Calculated properties

O3Y2 in R-3c, rhombohedral, (01-12) slab by r²SCAN -> E_surf 1.20 J/m² [expt.: O3Y2 (cubic, Ia-3): mean surface energy 1.66 J/m² (surface enthalpy)]
Ga6O14Sr5 in P21/c, monoclinic, La_Sr, Wyck. 4e, frac. coords 0.41 0.75 0.0, defect's lowest-energy growth limit by r2SCAN with HSE06 band edges -> defect formation energy at the valence band maximum (q = +1) -3.24 eV, defect formation energy at the valence band maximum (q = 0) 1.48 eV, defect formation energy at the valence band maximum (q = -1) 6.23 eV
amorphous Hf60Zr28Si12 oxide by r2SCAN+rVV10 (remark: a learned potential made the glass) -> dens. 7.63 g/cc
Cu6AlGa in P-6m2 by r²SCAN -> mass per unit volume 8.198 g/cc, mean NN distance 2.565 Å, unit-cell parameter a 5.166 Å, lattice parameter c 4.189 Å, average Al-site bond length (12 nearest neighbors) 2.579 Å